Calculated properties

r2SCAN meta-GGA gives CdHgZn2Te4 in Cm a conduction-band effective mass of 0.07 m₀.
r2SCAN meta-GGA predicts that Ho3PON4 in I4/mcm, no. 140 has a conduction-band effective mass of 0.97 m₀.
r2SCAN+rVV10 predicts that CsInCl4 in I4_1/a, no. 88 has a conduction-band effective mass of 0.68 m₀.
r2SCAN meta-GGA gives Ag3Sn2Si3P6 in I-43m, no. 217 a conduction-band effective mass of 0.33 m₀.
r2SCAN meta-GGA predicts that Na2MoO4 in Fddd, no. 70 has a conduction-band effective mass of 2.40 m₀.
HSE06 hybrid DFT predicts that R-Nb2O5 in C2/m (+2.4% uniaxial strain along [001], other dimensions held) has a conduction-band effective mass of 0.74 m₀. Experimentally, unstrained Nb2O5 (phase not stated) has an electron mass of 3 m_e (density-of-states).
optB88-vdW predicts that C6H10Cl4N4Pt in P-1, no. 2 has a conduction-band effective mass of 2.42 m₀.
r2SCAN meta-GGA gives Y6O5F8 in C222, no. 21 a conduction-band effective mass of 1.30 m₀.
r2SCAN meta-GGA predicts that ScIn2Al2N5 in R3m, no. 160 has a conduction-band effective mass of 0.24 m₀.
HSE06+D3(BJ) predicts that C6H5I2N in P2_12_12_1, no. 19 (+2% biaxial strain in the (010) plane) (remark: doubtful) has a conduction-band effective mass of 1.90 m₀.
r2SCAN meta-GGA predicts that In2TiF6 in P-3m1, no. 164 (remark: doubtful) has a conduction-band effective mass of 6.60 m₀.
r2SCAN+rVV10 gives C12H12N2O3 in P-1, no. 2 a conduction-band effective mass of 22.00 m₀.
GGA-PBEsol predicts that BaSrAuP in F-43m, no. 216 has a conduction-band effective mass of 0.13 m₀.
LMBJ gives ordered Mg0.75Hg0.25S in P-43m, no. 215 a conduction-band effective mass of 0.30 m₀.
r2SCAN meta-GGA gives wolframite-type FeVO4 (remark: not the ground state; doubtful) a conduction-band effective mass of 1.50 m₀.
r2SCAN+rVV10 gives Na2Pb3PuSe6 in C2/m a conduction-band effective mass of 6.10 m₀.
GGA-PBEsol predicts that MgZn3SeTe3 in R3m, no. 160 has a conduction-band effective mass of 0.10 m₀.
r2SCAN+D3(BJ) predicts that C6N6O3 in P21 (at 6 GPa) (remark: doubtful) has a conduction-band effective mass of 2.19 m₀.
r2SCAN+U predicts that tetragonal Na2CoP2O7 has a conduction-band effective mass of 27.00 m₀.
r2SCAN+rVV10 gives NiSiSe3 in C2/m, no. 12 a conduction-band effective mass of 0.59 m₀.
r2SCAN meta-GGA predicts that LiScHfS4 in Imma has a conduction-band effective mass of 0.51 m₀.
r2SCAN meta-GGA gives Sb2OSe2 in Cmc2_1, no. 36 a conduction-band effective mass of 0.29 m₀.
N12 gives K2GeCl6 in I4/m, no. 87 a conduction-band effective mass of 0.60 m₀.
r2SCAN meta-GGA gives CaAlH5 in P21/c a conduction-band effective mass of 0.79 m₀.